DFT results

With LDA, we obtain for PdSn3 [Cmce] (-0.5% biaxial strain in the (001) plane) a DOS within ~0.4 eV of E$_F$ of 0.375 states/eV per atom. Calculations on Ag$_4$Y$_3$LaO$_4$ [I4mm] (biaxially strained by +2% in the (100) plane, cell otherwise fixed) with r2SCAN yield a DOS within ~0.4 eV of E$_F$ of 0.222 states/eV per atom, a strain energy E$_s$ of 7.464 meV/atom and a direction-averaged in-plane stress σ$_{ip}$ (positive for tension) of 3.163 GPa. With HSE06, we obtain for PdPt$_2$Ca$_3$Sr [R3m] (ordered R3m structure with 50% unlike-atom pairs) a DOS within ~0.4 eV of E$_F$ of 0.267 states/eV per atom. With r2SCAN, we obtain for a neutral Ti vacancy (next to 3 C) in Ti$_3$CAsN [P-3m1] (calculated in a cell of 48 atoms) a DOS within ~0.4 eV of E$_F$ of 0.367 states/eV per atom. Calculations on neutral antisite Rh on the Ga sublattice in Ga$_2$PtRh$_3$ [P2/m] (calculated in a cell of 24 atoms) with OFR2 yield a DOS within ~0.4 eV of E$_F$ of 0.859 states/eV per atom. With HSEsol, we obtain for Ta3O8 [Pmma] (-1.5% uniaxial strain along [010]) a DOS within ~0.4 eV of E$_F$ of 0.276 states/eV per atom, a strain energy E$_s$ of 4.724 meV/atom and a uniaxial stress (+ tensile, − compressive) of -8.054 GPa. Calculations on a neutral Al vacancy in Zr6AlO [R-3] (32-atom cell) with r2SCAN yield a DOS within ~0.4 eV of E$_F$ of 0.935 states/eV per atom. With HSE06, we obtain for a neutral Cu vacancy (site 2 of 2) in ZnCu$_6$Pt [P4/mmm] (calculated in a cell of 32 atoms) a DOS within ~0.4 eV of E$_F$ of 0.223 states/eV per atom. With optPBE-vdW, we obtain for ordered Hf$_{0.5}$Ti$_{1.5}$CrIr [I4mm] a DOS within ~0.4 eV of E$_F$ of 0.837 states/eV per atom and an energy relative to the composition-weighted average of Hf$_2$CrIr and Ti$_2$CrIr in their P4/mmm forms of 25.92 meV/atom. Calculations on Al$_8$HfSc$_3$ [R3m] with r2SCAN+SOC yield a DOS within ~0.4 eV of E$_F$ of 0.455 states/eV per atom. Calculations on PbTl$_2$NiO$_6$ [C2] with SOGGA11 yield a DOS within ~0.4 eV of E$_F$ of 0.566 states/eV per atom. With PBEsol, we obtain for BiHf$_4$Zn$_4$Sb$_3$ [I4mm] a DOS within ~0.4 eV of E$_F$ of 0.394 states/eV per atom, a maximum zone-centre phonon frequency ω$_{max}$ of the modelled cell of 186.4 1/cm and an energy relative to the composition-weighted average of ZnHfBi and ZnHfSb in their P4/nmm forms of 4.662 meV/atom.